Calculated properties

According to r2SCAN+rVV10 with HSE06 band edges, a fluorine-on-carbon antisite defect in trigonal Sc2CF2 (P-3m1) (at the chemical potential limit most favorable to the defect) (remark: further charges may be stable) has a defect formation energy of the +3 charge state for E_F at the valence band edge of -3.55 eV, a defect formation energy of the +2 charge state for E_F at the valence band edge of -2.08 eV and a defect formation energy of the +1 charge state for E_F at the valence band edge of -0.38 eV.
According to r2SCAN meta-GGA, monoclinic Ir2Ni2V (C2/m) has a magnetic moment per atom of 0.14 μB per atom.
According to r2SCAN+rVV10, triclinic MoBi22YAs8Se24 (P1) has a magnetic moment per atom of 0.05 μB per atom.
According to r2SCAN meta-GGA, orthorhombic Al2InSb3 (Imm2) (remark: without LO-TO splitting) has an ω_max(Γ) of 309 cm^-1.